Calculated properties

Cs<sub>4</sub>Mo<sub>3</sub>O<sub>10</sub>(OH)<sub>2</sub> in P1 by r²SCAN → volume of the conventional unit cell (21 atoms) 422.3 Å³
aluminum diboride (AlB<sub>2</sub>) in P6/mmm by r²SCAN → volume of the conventional unit cell 25.29 Å³, number of formula units Z 1, volume per atom 8.431 Å³
lithium cobalt arsenate in Pnma by r²SCAN+U → volume of the conventional unit cell 305.8 Å³, number of formula units Z 4, volume per atom 10.92 Å³
Rb<sub>3</sub>Ag<sub>3</sub>Sb<sub>2</sub> in R-3m by r²SCAN+rVV10 → volume of the conventional unit cell (hexagonal axes) 787.2 Å³, number of formula units Z 3
Cs4ReO5 in I4 by r²SCAN+rVV10 → volume of the conventional unit cell 452.8 Å³, number of formula units Z 2
RbNCO in R3m by SevenNet-0 (machine-learned potential) → volume of the conventional unit cell (hexagonal axes) 280.2 Å³, number of formula units Z 3, volume per atom 23.35 Å³
FeSe in P4/nmm by LDA (remark: doubtful) → volume of the conventional unit cell (Z = 2) 69.73 Å³
Mn4PdPt in Amm2 by MACE-MPA-0 (machine-learned potential) → volume of the conventional unit cell 162.7 Å³, number of atoms in the cell 12, volume per atom 13.56 Å³
BaNd<sub>2</sub>Ti<sub>3</sub>O<sub>10</sub> in P2<sub>1</sub>/m by PBE0 (remark: it relaxed far from the starting structure) → volume of the conventional unit cell 836.5 Å³, number of atoms in the cell 64, volume per atom 13.07 Å³
half-Heusler ErAuSn in F-43m by r²SCAN → volume of the conventional unit cell 297.1 Å³, number of atoms in the cell 12, volume per atom 24.76 Å³
LaPdCuSi<sub>2</sub> in I-4m2 by r²SCAN → volume of the conventional unit cell (10 atoms) 177.3 Å³
Nb in Im-3m by GFN1-xTB (tight binding) → volume of the conventional unit cell 38.21 Å³, number of atoms in the cell 2
Ag<sub>2</sub>Cu<sub>3</sub>Al<sub>2</sub> in C2/m by BEEF-vdW → volume of the conventional unit cell (14 atoms) 206.6 Å³, volume per atom 14.76 Å³
Sc4CSe3 in Cmmm by GGA-PBEsol → volume of the conventional unit cell 285.4 Å³, number of formula units Z 2
Sc<sub>2</sub>P in P4/nmm by HSE → volume of the conventional unit cell (Z = 2) 110.6 Å³, volume per atom 18.43 Å³
PdFeOTe in P4/nmm by GGA-PBEsol → volume of the conventional unit cell 124.0 Å³, number of atoms in the cell 8